According to DFT (PBE), the yttrium copper gold sulfide YCu₄AuS₄ (C2/c) has a unit cell volume of 747.2 Å³, a number of formula units Z of 4 and a volume per atom of 18.68 Å³.
According to DFT (r2SCAN), the scandium rhodium silicide ScRh₄Si₂ (Pnma) has a unit cell volume (Z = 4) of 393.4 Å³.
According to r²SCAN+rVV10, ordered In₁.₂Ga₀.₈Te₅ (C2/m) has a unit cell volume of 2356 Å³ and a number of atoms in the cell of 70.
According to rVV10, arsenous iodide (R3̄) (remark: it relaxed far from the starting structure) has a unit cell volume (hexagonal axes, 24 atoms) of 910.1 Å³.
At the r²SCAN+rVV10 level, Ga3Ge (Fm-3m) shows a unit cell volume of 289.1 Å³ and a number of atoms in the cell of 16.
At the DFT (r2SCAN) level, intermetallic YScIr₂ (P4/mmm) shows a unit cell volume (Z = 1) of 72.80 Å³.
At the MACE-MPA-0 (machine-learned potential) level, magnesium telluride (P6₄22) shows a unit cell volume (6 atoms) of 181.0 Å³ and a volume per atom of 30.16 Å³.
According to r²SCAN+rVV10, HfTeSe (P6₃mc) has a unit cell volume of 171.5 Å³ and a number of formula units Z of 2.
According to rMS-RPBEl, HfSi5C6 (R3) has a unit cell volume (hexagonal axes, 36 atoms) of 406.0 Å³ and a volume per atom of 11.28 Å³.
At the hybrid DFT (HSE06) level, the gold gallium antimonide Au₂GaSb (R3̄m) shows a unit cell volume (hexagonal axes) of 250.6 Å³ and a number of atoms in the cell of 12.
According to r²SCAN+rVV10, Re₆Se₇I₄ (R3c) has a unit cell volume (hexagonal axes, Z = 6) of 2923 Å³.
According to HISS+SOC, the barium selenide Ba₂Se₃ (I4₁md) has a unit cell volume of 645.0 Å³ and a number of atoms in the cell of 20.